When a Cu interstitial (Cu_i) in a-SnO2 is calculated with HSE (remark: this method failed its lab check; a learned potential made the glass), the CTL standard deviation across sites, (+3/+2), relative to E_VBM is 0.34 eV. When Y-site Sr (SrY) in a-Y2O3 is calculated with HSE (remark: this method failed its lab check; a learned potential made the glass), the CTL standard deviation across sites, (0/-1), relative to E_VBM is 0.35 eV. When a Na interstitial (Na_i) in a-Si2N2O is calculated with HSE (remark: this method failed its lab check in oxides; a learned potential made the glass; the carrier often lies away from the defect), the CTL standard deviation across sites, (+1/0), relative to E_VBM is 0.44 eV. We ran HSE on Si-site Pb (PbSi) in a-SiO2 (remark: this method failed its lab check; a learned potential made the glass; HSE06 spreads holes too much in silica) and found that its CTL standard deviation across sites, (+1/0), relative to E_VBM is 0.10 eV, its CTL standard deviation across sites, (0/-1), relative to E_VBM is 0.25 eV and its CTL standard deviation across sites, (-1/-2), relative to E_VBM is 0.27 eV. We ran HSE on interstitial C in amorphous Al2SiO5 (remark: this method failed its lab check; a learned potential made the glass; HSE06 spreads holes too much in silica) and found that its CTL standard deviation across sites, (+2/+1), relative to E_VBM is 0.67 eV, its CTL standard deviation across sites, (+1/0), relative to E_VBM is 0.62 eV, its CTL standard deviation across sites, (0/-1), relative to E_VBM is 0.34 eV, its CTL standard deviation across sites, (-1/-2), relative to E_VBM is 0.46 eV, its CTL standard deviation across sites, (+2/0), relative to E_VBM is 0.63 eV and its CTL standard deviation across sites, (0/-2), relative to E_VBM is 0.33 eV. We ran HSE on Br on O's site in amorphous Al2O3 (remark: this method failed its lab check; a learned potential made the glass; the carrier often lies away from the defect) and found that its CTL standard deviation across sites, (+1/0), relative to E_VBM is 0.56 eV, its CTL standard deviation across sites, (0/-1), relative to E_VBM is 0.61 eV and its CTL standard deviation across sites, (+1/-1), relative to E_VBM is 0.56 eV. We ran HSE on electrons trapped by the film itself in a-Al2MgO4 (remark: this method failed its lab check; a learned potential made the glass; often metastable) and found that its CTL standard deviation across sites, (0/-1), relative to E_VBM is 0.22 eV, its CTL standard deviation across sites, (-1/-2), relative to E_VBM is 0.16 eV and its CTL standard deviation across sites, (0/-2), relative to E_VBM is 0.14 eV. We ran HSE on V on Zr's site in amorphous ZrO2 (remark: this method failed its lab check; a learned potential made the glass) and found that its CTL standard deviation across sites, (+1/0), relative to E_VBM is 0.48 eV, its CTL standard deviation across sites, (0/-1), relative to E_VBM is 0.27 eV and its CTL standard deviation across sites, (-1/-2), relative to E_VBM is 0.32 eV. When Ge-site Zn (ZnGe) in a-GeO2 is calculated with HSE (remark: this method failed its lab check; a learned potential made the glass), the CTL standard deviation across sites, (-1/-2), relative to E_VBM is 0.43 eV and the CTL standard deviation across sites, (0/-2), relative to E_VBM is 0.20 eV.